According to vdW-DF2, LiIrSSe in R3m has a lowest optical phonon frequency at Γ (imaginary shown as negative) of -85.64 1/cm.
According to r2SCAN, BeZn2STe2 in P63mc (+3% biaxial strain in the (11-20) plane) has a lowest optical phonon frequency at Γ (imaginary shown as negative) of 30.83 1/cm.
At the PET-OMat-S (machine-learned potential) level, Hg2MgZn3S6 in Pm shows a lowest optical phonon frequency at Γ (imaginary shown as negative) of 23.95 1/cm.
At the r2SCAN level, Al4P3As in Amm2 shows a lowest optical phonon frequency at Γ (imaginary shown as negative) of 92.94 1/cm, a lattice thermal conductivity (κxx + κyy + κzz)/3 at 300 K of 56.97 W/(m K) and a κl,avg (300 K, no isotope scattering) of 56.97 W/(m K).
At the r2SCAN level, Au2CdGeS4 in I-42m shows a lowest optical phonon frequency at Γ (imaginary shown as negative) of -48.09 1/cm.
At the r2SCAN+D3(BJ) level, vacancy-ordered double perovskite Cs2ZrBr6 in Fm-3m (on the lattice of Rb2ZrBr6) shows a lowest optical phonon frequency at Γ (imaginary shown as negative) of 40.28 1/cm, a mean clamped-ion dielectric constant of 3.550, a static refractive index n(0) averaged over directions of 1.884 and a birefringence (ne − no) of 0.000.
At the SevenNet-0 (machine-learned potential) level, MgY2ScP in P4/mmm shows a lowest optical phonon frequency at Γ (imaginary shown as negative) of 77.85 1/cm.
At the PET-OMAD-S (machine-learned potential) level, Au2Ga2S3Se in C2 shows a lowest optical phonon frequency at Γ (imaginary shown as negative) of -25.15 1/cm.
According to HSE06, CdBe3S3Se in Pmm2 (+3% uniaxial strain along [100]) has a lowest optical phonon frequency at Γ (imaginary shown as negative) of 71.89 1/cm.
At the PBEsol level, Ga3BP4 in R3m (-1% uniaxial strain along [0001]) shows a lowest optical phonon frequency at Γ (imaginary shown as negative) of 66.80 1/cm.
According to PET-MAD-S 1.6 (machine-learned potential), rock-salt ScS (-1.5% uniaxial strain along [001]) has a lowest optical phonon frequency at Γ (imaginary shown as negative) of 319.0 1/cm.
According to HSE06, Cs3Au2I in Immm (-1% uniaxial strain along [001]) has a lowest optical phonon frequency at Γ (imaginary shown as negative) of 26.57 1/cm.